Simulation summary

hexagonal MgTe (#194)
functional: an optimally tuned hybrid (PBE-based, with a spin-orbit correction)
theoretical energy difference ΔEg between the smallest direct and fundamental band gaps using the optimally tuned (OT) hybrid: 0.00 eV

rhombohedral Mg₃MoO₆ (#146)
functional: r²SCAN
vibrational contribution to the free energy at 50 K: 73 meV atom⁻¹
vibrational contribution to the free energy at 100 K: 73 meV atom⁻¹
vibrational contribution to the free energy at 200 K: 66 meV atom⁻¹
vibrational contribution to the free energy at 298 K: 54 meV atom⁻¹
vibrational contribution to the free energy at 600 K: -20 meV atom⁻¹
vibrational contribution to the free energy at 1000 K: -173 meV atom⁻¹